Fm-3m TiN(100) on R-3m Ti8C5(01-12) by r2SCAN+rVV10 => work of separation (WoS) 4.52 J/m^2, smallest cross-interface atomic separation 2.03 angstrom, ΔΦ (TiN relative to Ti₈C₅) -1.21 eV